Compound; Space group; Case; Theory; Remark; Result
MoZr2C3; P3m1; -; r2SCAN; -; lowest optical phonon at the zone centre (negative if imaginary) 71.09 cm⁻¹
barium indate; I-42m, No. 121; -; r2SCAN; -; "electron mass (in the ab plane) 0.37 m_e; electron mass (along c) 0.42 m_e"
1T-ZrS2; P-3m1; F on S's site, in the growth that favours it most; r²SCAN+rVV10 with HSE06 band edges; further charges may be stable; "formation energy with Fermi level at valence band top (charge +1) -0.52 eV; formation energy with Fermi level at valence band top (charge 0) 1.14 eV"
monoclinic zirconia; P21/c, No. 14; nearest-neighbor N(O)–H(i) pair; r2SCAN; -; "metastable transition level above valence band (+4/+3) 0.68 eV; metastable transition level above valence band (+3/+2) 0.10 eV; metastable transition level above valence band (+2/+1) 1.24 eV; metastable transition level above valence band (+1/0) 0.63 eV"